We ran r²SCAN+rVV10 shifted to the HSE06 gap on Cs2Pr2ThTe6 in C2/m and found that its refractive index n (λ → ∞) is 2.46, its optical dielectric constant is 6.05, its refractive index n (λ = 589 nm) is 2.82, its birefringence Δn at long wavelengths is 0.201, its birefringence at 589 nm is 0.394 and its direct absorption edge (α = 1 μm⁻¹) is 2.58 eV. When FrBa2Zn2F9 in R3m is calculated with r²SCAN shifted to the HSE06 gap + spin-orbit coupling, the refractive index n (λ → ∞) is 1.58, the optical dielectric constant is 2.50, the refractive index n (λ = 589 nm) is 1.59, the birefringence Δn at long wavelengths is 0.001, the birefringence at 589 nm is 0.001 and the Abbe number is 84. We ran r²SCAN shifted to the HSE06 gap on tetragonal RbKNpO₄ (rubidium potassium neptunium oxide) in No. 107 and found that its refractive index n (λ → ∞) is 1.88, its optical dielectric constant is 3.55, its refractive index n (λ = 589 nm) is 1.93, its birefringence Δn at long wavelengths is 0.002, its birefringence at 589 nm is 0.021 and its Abbe number is 24. We ran r²SCAN shifted to the HSE06 gap on SnAs2O4 in P21/c and found that its refractive index n (λ → ∞) is 2.04, its optical dielectric constant is 4.18, its refractive index n (λ = 589 nm) is 2.12, its birefringence Δn at long wavelengths is 0.061, its birefringence at 589 nm is 0.075 and its Abbe number is 19. When orthorhombic SrAg₂GeS₄ in No. 23 is calculated with r²SCAN shifted to the HSE06 gap, the refractive index n (λ → ∞) is 2.43, the optical dielectric constant is 5.93, the refractive index n (λ = 589 nm) is 2.59, the birefringence Δn at long wavelengths is 0.170, the birefringence at 589 nm is 0.225 and the direct absorption edge (α = 1 μm⁻¹) is 2.79 eV. Experimentally, Cu2Se (α, Fm-3m) has an electronic permittivity of 11.6. When Cu2Se in P43212 is calculated with r²SCAN shifted to the HSE06 gap, the refractive index n (λ → ∞) is 3.51, the optical dielectric constant is 12.3, the refractive index n (λ = 589 nm) is 4.40, the birefringence Δn at long wavelengths is 0.074, the birefringence at 589 nm is 0.045 and the direct absorption edge (α = 1 μm⁻¹) is 1.52 eV. When layered perovskite RbLaNb₂O₇ in No. 74 is calculated with r²SCAN shifted to the HSE06 gap, the refractive index n (λ → ∞) is 2.02, the optical dielectric constant is 4.07, the refractive index n (λ = 589 nm) is 2.07, the birefringence Δn at long wavelengths is 0.034, the birefringence at 589 nm is 0.025 and the Abbe number is 29. We ran r²SCAN+rVV10 shifted to the HSE06 gap on trigonal GeSb₄S₇ in No. 164 and found that its refractive index n (λ → ∞) is 4.31, its optical dielectric constant is 18.5, its refractive index n (λ = 589 nm) is 5.91, its birefringence Δn at long wavelengths is 0.341, its birefringence at 589 nm is 1.853 and its direct absorption edge (α = 1 μm⁻¹) is 1.16 eV. We ran r²SCAN+U shifted to the HSE06 gap on triclinic Li₅Cr₂V₃O₁₀ (lithium chromium vanadium oxide) in No. 2 and found that its refractive index n (λ → ∞) is 2.09, its optical dielectric constant is 4.35, its refractive index n (λ = 589 nm) is 2.17, its birefringence Δn at long wavelengths is 0.082, its birefringence at 589 nm is 0.121 and its Abbe number is 11. When tetragonal Li₂NiSnO₄ (lithium nickel tin oxide) in No. 119 is calculated with r²SCAN+U shifted to the HSE06 gap, the refractive index n (λ → ∞) is 1.94, the optical dielectric constant is 3.78, the refractive index n (λ = 589 nm) is 1.99, the birefringence Δn at long wavelengths is 0.011, the birefringence at 589 nm is 0.007 and the Abbe number is 31. We ran r²SCAN shifted to the HSE06 gap on Ba6Y2Ga4O15 in P2/c and found that its refractive index n (λ → ∞) is 1.87, its optical dielectric constant is 3.48, its refractive index n (λ = 589 nm) is 1.90, its birefringence Δn at long wavelengths is 0.026, its birefringence at 589 nm is 0.028 and its Abbe number is 42. When trigonal BaBi(PO₄)₂ in No. 147 is calculated with r²SCAN shifted to the HSE06 gap, the refractive index n (λ → ∞) is 2.09, the optical dielectric constant is 4.36 and the refractive index n (λ = 589 nm) is 2.68. Experiment gives K2GeF6 (P-3m1) a refractive index of 1.383 (at 589 nm, middle principal value). When K2GeF6 in P-3m1 is calculated with r²SCAN shifted to the HSE06 gap, the refractive index n (λ → ∞) is 1.42, the optical dielectric constant is 2.03, the refractive index n (λ = 589 nm) is 1.43, the birefringence Δn at long wavelengths is 0.010, the birefringence at 589 nm is 0.010 and the Abbe number is 120. When C13H11Cl2N in P-1 is calculated with r²SCAN+rVV10 shifted to the HSE06 gap, the refractive index n (λ → ∞) is 1.87, the optical dielectric constant is 3.48, the refractive index n (λ = 589 nm) is 1.94, the birefringence Δn at long wavelengths is 0.510, the birefringence at 589 nm is 0.609 and the Abbe number is 15. We ran r²SCAN+rVV10 shifted to the HSE06 gap on Cs2NpBr8 in C2/m and found that its refractive index n (λ → ∞) is 1.82, its optical dielectric constant is 3.32, its refractive index n (λ = 589 nm) is 1.91, its birefringence Δn at long wavelengths is 0.397, its birefringence at 589 nm is 0.512 and its direct absorption edge (α = 1 μm⁻¹) is 2.82 eV. We ran r²SCAN+U shifted to the HSE06 gap on rhombohedral MnSnF₆ (manganese tin fluoride) in No. 148 and found that its refractive index n (λ → ∞) is 1.47, its optical dielectric constant is 2.15, its refractive index n (λ = 589 nm) is 1.48, its birefringence Δn at long wavelengths is 0.007, its birefringence at 589 nm is 0.007 and its Abbe number is 52.